Computed values

orthorhombic Mo₃ReS₈ [Imm2]; GFN1-xTB (tight binding) (remark: doubtful: it relaxed to a cell whose proportions differ from the given one's by over 8%); cell volume V: 425.7 Å³; number of formula units Z: 2; volume per atom: 17.74 Å³
cubic KNaF₂ [Fd3̄m]; r2SCAN meta-GGA; cell volume V: 976.6 Å³; number of formula units Z: 16
Ba3Fe2TiO8 [P4/mmm]; r2SCAN+U; cell volume V: 193.1 Å³; number of formula units Z: 1
tetragonal MnRh₆Ga [P4/mmm]; r2SCAN meta-GGA; cell volume V (8 atoms): 109.6 Å³
trigonal BaCa₂MgSi₂O₈ [P3̄]; r2SCAN meta-GGA; cell volume V (Z = 1): 173.0 Å³
tetragonal In₂MoO₆ [P4₂/mnm]; PET-MAD-S 1.6 (machine-learned potential); cell volume V: 220.8 Å³; number of formula units Z: 2
rhombohedral Ga₃IrSe₃ [R3m]; r2SCAN+rVV10; cell volume V (hexagonal axes, Z = 3): 430.7 Å³
trigonal Hf₆C [P3̄1m]; HSE12s; cell volume V (Z = 1): 143.4 Å³